Calculated properties

formula	space group	functional	net magnetization [μ_B/atom]
Cr2Nb2TaN5	Imm2	HSE	0.5
Zn2MgBi3O8	P-1	r²SCAN	0.0
Pd14MnGe	Amm2	r²SCAN	0.0
double perovskite Ca2FeOsO6	P21/c	r²SCAN	0.2